Calculated properties

According to r²SCAN+rVV10, Na4CdP2 [C2] has a cell volume of 619.1 Å³, a number of formula units Z of 4 and a volume per atom of 22.11 Å³.

According to PET-OMat-S (machine-learned potential), wurtz-stannite Cu2CdSiS4 has a conventional cell volume of 312.5 Å³, a number of formula units Z of 2 and a volume per atom of 19.53 Å³.

At the PET-OMat-S (machine-learned potential) level, La2Ni3P4 [P-4m2] shows a cell volume V (9 atoms) of 150.3 Å³.

At the DFT-r2SCAN level, Co2PtNi8 [C2/m] shows a conventional cell volume (22 atoms) of 242.9 Å³ and a volume per atom of 11.04 Å³.

At the DFT (LDA) level, Si3Te4 [R-3m] shows a cell volume V (hexagonal axes, 21 atoms) of 519.2 Å³.

According to DFT-r2SCAN, delafossite CoPdO2 [R-3m] has a cell volume (hexagonal axes) of 122.8 Å³ and a number of formula units Z of 3.

At the revTPSS level, Mn2ZnGa [P4/mmm] shows a cell volume V (4 atoms) of 51.20 Å³.

At the r²SCAN+rVV10 level, Ba4HfSb4 [P-43n] shows a cell volume of 2978 Å³ and a number of atoms in the cell of 72.

According to DFT-r2SCAN, MgIn12Ga6 [R-3] has a cell volume V (hexagonal axes) of 1418 Å³, a number of atoms in the cell of 57 and a volume per atom of 24.87 Å³.

According to HSE12s, Rh7Ag [Fm-3m] has a volume of the unit cell (32 atoms) of 442.0 Å³.

According to DFT-PBEsol, KMg2Cd2As3 [R-3m] has a volume of the conventional unit cell (hexagonal axes) of 602.2 Å³ and a number of atoms in the cell of 24.

At the DFT-r2SCAN level, Er5C2N2 [R-3m] shows a volume of the conventional unit cell (hexagonal axes, Z = 3) of 464.7 Å³.

At the GFN1-xTB (tight binding) level, AlB4As5 [Fmm2] shows a unit cell volume of 636.7 Å³ and a number of formula units Z of 4.

According to DFT-PBEsol, A-type Sc2O3 has a volume of the unit cell of 54.33 Å³ and a number of formula units Z of 1.

According to PET-OMAD-S (machine-learned potential), Ti2Mo2CN [I-4m2] has a cell volume V (Z = 2) of 147.7 Å³ and a volume per atom of 12.31 Å³.

According to r²SCAN+U, CoAlTeO6 [C2/c] has a unit-cell volume of 363.6 Å³ and a number of atoms in the cell of 36.

According to optPBE-vdW, Cd2MnI2Cl4 [C2/m] has a unit cell volume (Z = 2) of 541.9 Å³ and a volume per atom of 30.11 Å³.

According to DFT-PBEsol, CdAlPS [R3m] has a unit cell volume (hexagonal axes) of 266.6 Å³ and a number of formula units Z of 3.

At the DFT-r2SCAN level, La3Pd7As4 [C2/m] shows a cell volume V of 548.2 Å³ and a number of atoms in the cell of 28.

At the r²SCAN+rVV10 level, MnNi2 [C2/m] (remark: not the ground state) shows a unit cell volume of 137.2 Å³ and a number of atoms in the cell of 12.

According to revPBE, Ti2AlC MAX phase has a unit cell volume (Z = 2) of 113.6 Å³ and a volume per atom of 14.20 Å³.

At the HISS level, SnGe [Cm] shows a volume of the unit cell of 336.8 Å³, a number of atoms in the cell of 12 and a volume per atom of 28.07 Å³.

According to DFT-r2SCAN, Cs2TlSc3F12 [R-3m] has a volume of the unit cell (hexagonal axes, Z = 3) of 1010 Å³.

At the PET-OMat-S (machine-learned potential) level, Cd4Be3S6Se [R3m] shows a unit cell volume (hexagonal axes) of 894.9 Å³ and a number of atoms in the cell of 42.